{"formula": "La2Ni3Ga", "sg": "Fmmm", "xc": "r2SCAN", "resistivity times mean free path along worst axis [×10⁻¹⁶ Ω m²]": 18.8}